First-principles data

[r²SCAN with HSE06 band edges] KErO2 [R-3m], Er on K's site, in the growth that favours it most (remark: further charges may be stable): formation energy with Fermi level at valence band top (charge +2) = -5.08 eV